Calculated properties

With PBEsol, we obtain for WV₂C₂Si (P6₃/mmc) an elastic stiffness constant C33 of 363.1 GPa, an elastic stiffness constant C44 of 180.0 GPa, a ν_VRH of 0.272, a vL (polycrystal) of 7.097 km/s, a polycrystalline transverse sound velocity of 3.973 km/s and a Debye temperature ΘD from the average sound velocity of 593.8 K.